First-principles data

C$_7$H$_8$S [No. 4] by rVV10 → volume of the conventional unit cell 325.4 Å³, number of formula units Z 2, volume per atom 10.17 Å³
CoMo [No. 123] by PET-OMat-S (machine-learned potential) → conventional cell volume 79.89 Å³, number of formula units Z 3
Cd4SSe2Te [Cm] by Stillinger-Weber (force field) → unit cell volume (16 atoms) 454.2 Å³, volume per atom 28.39 Å³
Sc$_3$SeO$_2$ [No. 71] by PBEsol → unit cell volume (12 atoms) 167.2 Å³
Sn$_5$Co$_2$Lu$_4$ [No. 12] by PBEsol → volume of the conventional unit cell (22 atoms) 473.8 Å³
rhombohedral B$_{13}$C$_2$ by r2SCAN → unit-cell volume (hexagonal axes) 333.8 Å³, number of formula units Z 3
Cu$_3$SrSe$_3$ [No. 148] by r2SCAN → cell volume V (hexagonal axes) 909.7 Å³, number of formula units Z 6
YBa$_4$SbO$_8$ [No. 65] by HSE06 → volume of the conventional unit cell (28 atoms) 474.8 Å³, volume per atom 16.96 Å³
ZnMg$_3$O$_4$ [No. 121] by r2SCAN → volume of the conventional unit cell 189.0 Å³, number of formula units Z 2, volume per atom 11.81 Å³
CrFe2Al [Fm-3m] by PBEsol → cell volume (16 atoms) 175.3 Å³
Ca$_6$As$_2$Cl$_3$Br$_3$ [No. 47] by PET-OMat-S+D3(BJ) (machine-learned potential) → volume of the unit cell 389.3 Å³, number of atoms in the cell 14
Co$_3$Mg$_7$O$_9$ [No. 123] by r2SCAN → unit cell volume 179.4 Å³, number of atoms in the cell 19
ReWS$_2$Se$_2$ [No. 187] by PBE+D3(BJ) → unit-cell volume (Z = 1) 112.7 Å³, volume per atom 18.79 Å³
OsOCl2 [Immm] by LDA → unit-cell volume 133.7 Å³, number of formula units Z 2
In$_3$ClF$_2$ [No. 146] by r2SCAN+rVV10 → volume of the conventional unit cell (hexagonal axes, 72 atoms) 1691 Å³
Au$_2$K$_6$ICl$_3$ [No. 12] by r2SCAN+rVV10 → conventional cell volume 816.2 Å³, number of formula units Z 2, volume per atom 34.01 Å³
Zn6VO4(PO4)3 [P1] by r2SCAN → conventional cell volume 336.7 Å³, number of formula units Z 1
Ba2AlTaO6 [Fm-3m] by revPBE → volume of the conventional unit cell 527.6 Å³, number of atoms in the cell 40
cadmium sulfide (CdS) [No. 63] by vdW-DF2 → unit-cell volume (Z = 4) 202.7 Å³
CuV [No. 65] by r2SCAN → unit cell volume 296.2 Å³, number of formula units Z 12
Rb3Rh2O6 [R-3] by r2SCAN → cell volume (hexagonal axes) 1156 Å³, number of formula units Z 6, volume per atom 17.52 Å³
HfSiC$_2$ [No. 156] by PET-OMat-S (machine-learned potential) → conventional cell volume 106.2 Å³, number of formula units Z 2
DyCo2B2 [I4/mmm] by r2SCAN → cell volume 116.4 Å³, number of atoms in the cell 10
strontium nitride chloride (Sr$_2$NCl) [No. 194] by PBEsol → cell volume V 180.1 Å³, number of formula units Z 2, volume per atom 22.51 Å³